First-principles data

Q: What does MACE-MPA-0 (machine-learned potential) give for Sr2ScNbO6 in P4/mmm, no. 123?
A: The unit-cell volume (Z = 1) is 138.2 Å³.